First-principles data

Crystal & Functional & Remark & κ_total(600 K) [W/(m·K)] \\
\hline
a-Ta50N28B22 & r2SCAN & a learned potential made the glass; this method failed its lab check & 6.38 \\